formula	space group	functional	result
BiZn$_{2}$VO$_{6}$	P-1	DFT-r2SCAN	hole mass (at 35° from the normal to the bc plane) 3.0 m_e; hole mass (at 28° from c) 4.9 m_e; hole mass (at 36° from the normal to the ac plane) 6.1 m_e
NiCoSnF$_{6}$	P312	r2SCAN+U	hole mass (in the ab plane) 1.8 m_e; hole mass (along c) 1.3 m_e
NaLi$_{2}$RhF$_{6}$	R3	DFT-r2SCAN	hole mass (in the ab plane) 37 m_e; hole mass (along c) 18 m_e
LaHoS3	P21/m	DFT-r2SCAN	hole mass (at 16° from the normal to the bc plane) 0.44 m_e; hole mass (along b) 1.1 m_e; hole mass (at 16° from c) 1.6 m_e
Na2AgAsO4	Pmn21	DFT-r2SCAN	hole mass (along a) 2.4 m_e; hole mass (along b) 8.4 m_e; hole mass (along c) 9.8 m_e
Sr$_{2}$BiAlS$_{5}$	Cmc2$_{1}$	DFT-r2SCAN	hole mass (along a) 0.74 m_e; hole mass (along c) 1.1 m_e; hole mass (along b) 3.6 m_e
K$_{3}$TaCl$_{2}$F$_{6}$	P-3m1	DFT-r2SCAN	hole mass (in the ab plane) 38 m_e; hole mass (along c) 8.3 m_e
Fr$_{2}$MnTe$_{2}$	Ibam	r2SCAN+rVV10	hole mass (along c) 2.9 m_e; hole mass (along a) 3.1 m_e
C$_{16}$H$_{14}$BrNO$_{2}$S$_{2}$	P-1	r2SCAN+rVV10	hole mass (at 11° from [1−10]) 2.9 m_e; hole mass (at 11° from [110]) 16 m_e; hole mass (at 11° from the normal to the ab plane) 43 m_e
Ag3Cl2F	I4/mmm	DFT-r2SCAN	hole mass (in the ab plane) 0.56 m_e; hole mass (along c) 43 m_e
BaV2O6	C2/m	DFT-r2SCAN	hole mass (at 13° from [10−1]) 1.2 m_e; hole mass (at 21° from the normal to the ab plane) 1.6 m_e; hole mass (along b) 6.2 m_e
NaBr$_{7}$	P-1	r2SCAN+rVV10	hole mass (at 15° from c) 1.3 m_e; hole mass (at 23° from b) 1.5 m_e; hole mass (at 5° from the normal to the bc plane) 5.5 m_e
ordered K$_{1.5}$Na$_{0.5}$ZnSn	Pm	DFT-r2SCAN	hole mass (at 15° from c) 0.48 m_e; hole mass (along b) 0.99 m_e; hole mass (at 15° from the normal to the bc plane) 3.6 m_e
Zn$_{2}$CoF$_{6}$	C2/c	r2SCAN+U	hole mass (along c) 31 m_e
NaCd2MnBr8	P2/m	r2SCAN+U+rVV10	hole mass (at 17° from the normal to the bc plane) 2.6 m_e; hole mass (at 17° from c) 6.8 m_e; hole mass (along b) 10 m_e
CsFeH$_{3}$CP$_{2}$O$_{10}$	P2$_{1}$/c	r2SCAN+U+rVV10	hole mass (along c) 2.2 m_e; hole mass (along b) 33 m_e